Simulation summary

Crystal, Symmetry, Functional, Remark, Result
HfGeS, P4/nmm, r2SCAN, -, unit cell volume 104.2 Å³; number of formula units Z 2
rutile VO2, -, SevenNet-0 (machine-learned potential), doubtful: it relaxed to a cell whose proportions differ from the given one's by over 8%, volume of the unit cell (Z = 2) 61.88 Å³
TiSnO4, I-4m2, PBEsol, -, unit cell volume (Z = 2) 152.2 Å³; volume per atom 12.68 Å³
zirconium titanium nitride (ZrTiN2), P4/mmm, PBEsol, -, unit cell volume 42.77 Å³; number of formula units Z 1
C12H32N2S9, C2, rVV10, -, cell volume 1266 Å³; number of formula units Z 2; volume per atom 11.51 Å³
strontium tungsten silicide (SrW5Si3), Pmma, r2SCAN, -, cell volume V (Z = 8) 1282 Å³; volume per atom 17.81 Å³
TaSnS2Se2, Pm, PBE+D3(BJ), -, volume of the unit cell 137.7 Å³; number of formula units Z 1
intermetallic NbMn, Pm-3m, r2SCAN, -, volume of the conventional unit cell (Z = 1) 28.40 Å³
half-Heusler LaPdBi, -, LDA, -, volume of the unit cell 312.2 Å³; number of atoms in the cell 12; volume per atom 26.02 Å³
matlockite PbFCl, -, HSE06, -, volume of the conventional unit cell 124.2 Å³; number of atoms in the cell 6
zirconium nickel silicide (ZrNi2Si2), I4/mmm, LDA, -, unit cell volume 130.7 Å³; number of formula units Z 2
FeAl, Pm-3m, MS0, "doubtful: the cells may be in different spin or electronic states, so their differences needn't come from the stated change", unit cell volume 23.01 Å³; number of formula units Z 1
tungsten rhenium silicide (WRe2Si), Fm-3m, HSE06, -, volume of the conventional unit cell 226.6 Å³; number of formula units Z 4; volume per atom 14.16 Å³
Rb, Im-3m, AM05, -, conventional cell volume 146.0 Å³; number of atoms in the cell 2; volume per atom 72.98 Å³
intermetallic TaRhPtPd, I-4m2, r2SCAN, -, unit-cell volume 120.8 Å³; number of formula units Z 2
intermetallic Y3PdAg2In3, P-6, r2SCAN, -, conventional cell volume (Z = 1) 203.9 Å³